NaSbF6 (sodium hexafluoroantimonate(V)) (Fm-3m, No. 225) by r²SCAN+rVV10 => mass per unit volume 3.05 g/cm³, energy above the convex hull of competing phases 21 meV atom⁻¹, crystal binding energy relative to isolated atoms 3.89 eV per atom